Simulation summary

At the MACE-MPA-0 (machine-learned potential) level, Au₂Ti in I4/mmm, #139 shows a unit cell volume of 103.3 Å³ and a number of atoms in the cell of 6. At the r2SCAN level, IrPd4In5 in P4/mmm shows a unit cell volume (Z = 1) of 172.8 Å³.